DFT results

r2SCAN gives Mn2Pd4GaSn in R-3m an energy above hull of 9 meV/atom, a cohesive energy of 4.18 eV/atom, a states at Fermi level of 0.34 per eV per atom, an unenhanced Sommerfeld coefficient of 6.48 mJ/(mol K²), a density of 9.70 g/cm³ and a formation energy with spin-orbit coupling of -0.551 eV/atom. r2SCAN predicts that orthorhombic Y3MgN in Pmmm has an energy above hull of 72 meV/atom, a cohesive energy of 4.53 eV/atom, a states at Fermi level of 0.61 per eV per atom, an unenhanced Sommerfeld coefficient of 7.15 mJ/(mol K²) and a density of 4.27 g/cm³. r2SCAN predicts that orthorhombic Sc3Pt4Ga4 in Immm has an energy above hull of 93 meV/atom, a cohesive energy of 5.20 eV/atom, a states at Fermi level of 0.59 per eV per atom, an unenhanced Sommerfeld coefficient of 15.4 mJ/(mol K²), a density of 10.31 g/cm³ and a formation energy with spin-orbit coupling of -0.993 eV/atom. PBEsol+DMFT predicts that cubic Pd7Si in Fm-3m has an electronic heat capacity coefficient γ of 16.288 mJ/(mol K²). r2SCAN predicts that Tm3PbC in Pm-3m has a vibrational entropy (50 K) of 31.5 J/(mol K), a vibrational entropy (100 K) of 81.0 J/(mol K), a vibrational entropy (200 K) of 148.0 J/(mol K), a vibrational entropy (298 K) of 192.0 J/(mol K), a vibrational entropy (600 K) of 275.0 J/(mol K) and a vibrational entropy (1000 K) of 338.0 J/(mol K). r2SCAN+rVV10 gives K3LuSb2 in Ibam a vibrational entropy (50 K) of 58.2 J/(mol K), a vibrational entropy (100 K) of 133.2 J/(mol K), a vibrational entropy (200 K) of 228.0 J/(mol K), a vibrational entropy (298 K) of 285.6 J/(mol K), a vibrational entropy (600 K) of 389.4 J/(mol K) and a vibrational entropy (1000 K) of 465.6 J/(mol K). r2SCAN gives tetragonal Ni5Pt4 in I4/mmm an energy above hull of 24 meV/atom, a cohesive energy of 5.21 eV/atom, a states at Fermi level of 1.22 per eV per atom, an unenhanced Sommerfeld coefficient of 25.92 mJ/(mol K²), a density of 15.41 g/cm³ and a formation energy with spin-orbit coupling of -0.088 eV/atom. r2SCAN gives rhombohedral SrPt6Al12 in R-3m an energy above hull of 79 meV/atom, a cohesive energy of 5.04 eV/atom, a states at Fermi level of 0.12 per eV per atom, an unenhanced Sommerfeld coefficient of 5.1 mJ/(mol K²), a density of 8.05 g/cm³ and a formation energy with spin-orbit coupling of -0.874 eV/atom. r2SCAN gives monoclinic ThCN in C2/m an isochoric heat capacity (50 K) of 12.3 J/(mol K), an isochoric heat capacity (100 K) of 30.3 J/(mol K), an isochoric heat capacity (200 K) of 50.7 J/(mol K), an isochoric heat capacity (298 K) of 59.7 J/(mol K), an isochoric heat capacity (600 K) of 68.4 J/(mol K) and an isochoric heat capacity (1000 K) of 71.7 J/(mol K). PBEsol+DMFT gives cubic CrAl4 in Im-3m an electronic heat capacity coefficient γ of 0.320 mJ/(mol K²). r2SCAN gives rhombohedral Ba2Pt3O8 in R-3m an isochoric heat capacity (50 K) of 52 J/(mol K), an isochoric heat capacity (100 K) of 109 J/(mol K), an isochoric heat capacity (200 K) of 198 J/(mol K), an isochoric heat capacity (298 K) of 250 J/(mol K), an isochoric heat capacity (600 K) of 302 J/(mol K) and an isochoric heat capacity (1000 K) of 316 J/(mol K). r2SCAN predicts that monoclinic Sc8MgC5 in C2/m has an energy above hull of 26 meV/atom, a cohesive energy of 5.69 eV/atom, a states at Fermi level of 0.39 per eV per atom, an unenhanced Sommerfeld coefficient of 13.0 mJ/(mol K²) and a density of 3.13 g/cm³. r2SCAN+rVV10 gives Ga13.9In12.1Sn11.7O62.3 glass (remark: a learned potential made the glass) a vibrational entropy at 300 K of 2.45 k_B per atom and a zero-point energy of 67.1 meV/atom. r2SCAN predicts that CaIr2AlSi in P4/nmm has an energy above hull of 0.0 meV/atom, a cohesive energy of 5.91 eV/atom, a states at Fermi level of 0.30 per eV per atom, an unenhanced Sommerfeld coefficient of 3.55 mJ/(mol K²), a density of 9.26 g/cm³ and a formation energy with spin-orbit coupling of -0.964 eV/atom. r2SCAN gives trigonal LaYZn2In2 in P-3m1 an energy above hull of 27 meV/atom, a cohesive energy of 3.20 eV/atom, a states at Fermi level of 0.56 per eV per atom, an unenhanced Sommerfeld coefficient of 7.86 mJ/(mol K²) and a density of 6.70 g/cm³. r2SCAN gives tetragonal LaCoP2 in P4/nmm an energy above hull of 132 meV/atom, a cohesive energy of 4.89 eV/atom, a states at Fermi level of 0.39 per eV per atom, an unenhanced Sommerfeld coefficient of 3.72 mJ/(mol K²) and a density of 5.95 g/cm³.